Simulation summary

Compound, Space group, System, observed, Theory, Remark, Result
Ti3Pt3Ge2Si, #119, -, -, PET-OMAD-S (machine-learned potential), without LO-TO splitting, ω_max(Γ) 333 cm-1
C14H12N2O8, #2, -, -, r2SCAN+rVV10, -, dE_g/dP 63.8 meV/GPa; calculated band gap volume deformation potential -1.27 eV; calculated a_V (lowest direct gap) -1.27 eV; bulk modulus of elasticity 20.0 GPa
Sc2RhGa3, Fmmm, -, -, r2SCAN, -, Sc 3d contribution to N(E_F) in states per eV per Sc atom 0.62; Rh 4d contribution to N(E_F) in states per eV per Rh atom 0.43; Ga 4s contribution to N(E_F) in states per eV per Ga atom 0.011; Ga 4p contribution to N(E_F) in states per eV per Ga atom 0.28
MnSn5Cl12, C2/m, -, -, r2SCAN+U+rVV10, -, mean atomic volume 28 Å³ per atom
TaNi2Te3, P21/m, -, -, r2SCAN+rVV10, -, density of states at the Fermi energy 0.38 per eV per atom
La3Pd2Zn4 intermetallic, #12, -, -, r2SCAN, "metallic, and in good metals electrons carry most of the heat", Pugh ratio (K/G) 4.37; longitudinal elastic wave velocity (v_l) 3.44 km/s; v_t 1.44 km/s; Debye-averaged speed of sound 1.63 km/s; Debye temperature θ_D 171 K; κ_min 0.44 W/m-K
Bi2CuTaO6, P21/c, -, -, r2SCAN, -, mean Bader charge on bismuth atoms 1.95 e; mean Bader charge on copper atoms 0.72 e; mean Bader charge on tantalum atoms 2.99 e; mean Bader charge on oxygen atoms -1.27 e
KPbBeBr5, C2/c, -, -, r2SCAN+rVV10, -, occupied Br 4p band centre relative to the VBM -1.86 eV
K2TcBr5Cl, #107, -, -, r2SCAN+rVV10 shifted to the HSE06 gap, -, long-wavelength refractive index 2.05; clamped-ion dielectric permittivity ε(∞) 4.20; refractive index n (λ = 589 nm) 2.21; birefringence Δn at long wavelengths 0.051; Δn at 589 nm 0.074; direct-transition absorption onset at α = 1 × 10⁴ cm⁻¹ 2.87 eV
Mg12Cu2Zn7 intermetallic, #147, -, -, r2SCAN, -, crystallographic density D_x 3.91 g/cm3; decomposition energy ΔE_d (compound minus competing phases) 74 meV atom⁻¹; cohesion energy 1.89 eV atom⁻¹; DOS at the Fermi level 0.32 per eV per atom
ordered BeSe0.25Te0.75, #115, -, -, HSE06, -, calculated E_g 2.6 eV
Mg7Ag2Au2 intermetallic, #44, -, -, r2SCAN, -, ε_1 at 633 nm -13; ε_2 at 633 nm 15
ordered In1.5Al0.5O3, #146, -, -, r2SCAN, -, crystallographic density D_x 6.73 g/cm3; decomposition energy ΔE_d (compound minus competing phases) 61 meV atom⁻¹; cohesion energy 4.94 eV atom⁻¹
Ca6TiO8 (calcium titanium oxide), #225, -, -, r2SCAN, -, crystallographic density D_x 3.31 g/cm3; decomposition energy ΔE_d (compound minus competing phases) 15 meV atom⁻¹; cohesion energy 5.94 eV atom⁻¹
AgSbTe2, R-3m, holes, -, HSE06 with spin–orbit coupling, -, Seebeck coefficient S at T = 900 K and doping concentration 1e+18 cm⁻³ 19 μV K⁻¹; Seebeck coefficient S at T = 900 K and doping concentration 1e+19 cm⁻³ 20 μV K⁻¹; Seebeck coefficient S at T = 900 K and doping concentration 1e+20 cm⁻³ 34 μV K⁻¹; Seebeck coefficient S at T = 900 K and doping concentration 1e+21 cm⁻³ 80 μV K⁻¹
AgZr2(PO4)3, R-3c, electrons, -, HSE06 with spin–orbit coupling, "The electrons are so heavy that they may hop rather than move in bands, which the calculation assumes", peak relaxation-time-normalized power factor at 300 K 7.9 ×10¹⁰ W/(m K² s); peak relaxation-time-normalized power factor at 600 K 9.0 ×10¹⁰ W/(m K² s); peak relaxation-time-normalized power factor at 900 K 10 ×10¹⁰ W/(m K² s)
SrLaMgRuO6, Pc, -, -, r2SCAN, -, formation energy per atom -2.7 eV atom⁻¹
MnSbSe, #14, -, -, r2SCAN, -, Mn 3d contribution to N(E_F) in states per eV per Mn atom 0.11; Sb 5s contribution to N(E_F) in states per eV per Sb atom 0.018; Sb 5p contribution to N(E_F) in states per eV per Sb atom 0.39; Se 4p contribution to N(E_F) in states per eV per Se atom 0.14
YPdF7, P21/c, -, -, r2SCAN shifted to the HSE06 gap, -, index of refraction at 589 nm almost perpendicular to the ab-plane 1.71; refractive index at 589 nm for light polarized along b 1.71; refractive index n at 7° from [100] (λ = 589 nm) 1.73
Li2La2O2TeSe, #99, -, -, r2SCAN, -, electronic band gap at the r2SCAN level without SOC 2.77 eV
ScFe2Ge (scandium iron germanide), #194, -, -, PBEsol, -, maximum local magnetic moment 1.67 μB; μ_0M_s 0.60 T; absolute value of the spin polarization at E_F 31 %; magnetic energy difference ΔE = E_other − E_FM (lowest-energy other order) 27 meV per magnetic atom
InPSe3S, #1, negative charge carriers (e⁻), -, r2SCAN with spin–orbit coupling, -, Seebeck coefficient S at T = 600 K and doping concentration 1e+18 cm⁻³ -577 μV K⁻¹; Seebeck coefficient S at T = 600 K and doping concentration 1e+19 cm⁻³ -380 μV K⁻¹; Seebeck coefficient S at T = 600 K and doping concentration 1e+20 cm⁻³ -194 μV K⁻¹; Seebeck coefficient S at T = 600 K and doping concentration 1e+21 cm⁻³ -80 μV K⁻¹
YCu2Zn5 intermetallic, #71, -, -, r2SCAN, -, zz component of the Y electric-field-gradient tensor in its principal axis system 6.79 ×10²¹ V/m²; asymmetry parameter of the electric field gradient at Y 0.74; zz component of the Cu electric-field-gradient tensor in its principal axis system -1.93 ×10²¹ V/m²; asymmetry parameter of the electric field gradient at Cu 0.98; Cu quadrupolar coupling magnitude 10.3 MHz; highest NQR transition frequency for Cu 5.89 MHz
AgPdIrF6 (silver palladium iridium fluoride), #102, -, -, r2SCAN, -, mean atoms-in-molecules (AIM) basin volume for Ag 18.3 Å^3; mean atoms-in-molecules (AIM) basin volume for Pd 16.8 Å^3; mean atoms-in-molecules (AIM) basin volume for Ir 14.2 Å^3; mean atoms-in-molecules (AIM) basin volume for F 13.4 Å^3
Ti2CrCoPt2Al2, #22, -, -, r2SCAN, doubtful, magnetization M 0.1 μB/atom
Ti3SiC2, P63/mmc, -, density 4.5 g/cm³ (312 MAX phase), r2SCAN, -, crystallographic density D_x 4.51 g/cm3; decomposition energy ΔE_d (compound minus competing phases) -9 meV atom⁻¹; cohesion energy 6.59 eV atom⁻¹; DOS at the Fermi level 0.36 per eV per atom
Ac2NiO4 (actinium nickel oxide), #139, -, -, HSE06, -, calculated E_g 3.0 eV
K2Mo2O7, C2/c, (010) surface, -, r2SCAN, -, surface energy 0.2 J/m2
Ni2Ir intermetallic, #71, recoil-free γ-ray resonance absorption by iridium-193, -, r2SCAN, -, isomer shift (IS) at the Ir site relative to Ir metal 0.78 mm/s
La3Ir2Zn9, Immm, -, -, r2SCAN, -, mean Bader charge on lanthanum atoms 1.43 e; mean Bader charge on iridium atoms -1.28 e; mean Bader charge on zinc atoms -0.19 e
BiNi2BP2O10, #11, -, -, r2SCAN+U, -, Weiss constant θ -8.4 K
sillenite-type Bi12GeO20, -, -, -, PBEsol, -, formation energy per atom -1.3 eV atom⁻¹